Calculated properties

Al2CO (R-3m, rhombohedral) by DD-r2SCANH → calculated minimum direct band gap 2.237 eV
ZnTiTeO6 (P-31c, trigonal) by HSE06 → calculated band gap 4.12 eV
Fm-3m Pt(111) on Fm-3m KBr(100) by r2SCAN+rVV10 → minimum interfacial distance 2.79 Å, interface dipole (ID) 2.01 eV
Sr2CaLaS4 (P2/m, monoclinic) by r2SCAN+rVV10 → volume-normalized absorption cross section of a small nanosphere in water (400–700 nm) 3.1 μm²/μm³, volume-normalized absorption cross section of a small nanosphere in water (700–1350 nm) 25 μm²/μm³
Fe2BP3O12 (P63/m, hexagonal), T = 600 K by r2SCAN+U → phonon frequency at 50% of cumulative κ_lat (grain size 100 nm) 69 cm⁻¹, phonon frequency at 90% of cumulative κ_lat (grain size 100 nm) 263 cm⁻¹
WSTe (R3m), +1% biaxial strain in the (0001) plane by HISS → calculated minimum direct band gap 1.941 eV
KYCu2O4 (P4/mmm, tetragonal), T = 600 K by r²SCAN → lattice thermal conductivity (κl) along [100] 6.0 W m⁻¹ K⁻¹, κph ∥ b 6.0 W m⁻¹ K⁻¹, κph ∥ c 1.2 W m⁻¹ K⁻¹
Y2C on 3C-SiC(110) by r2SCAN with HSE06 band edges (remark: this method failed its lab check) → n-type barrier height 1.00 eV, p-type barrier height 1.23 eV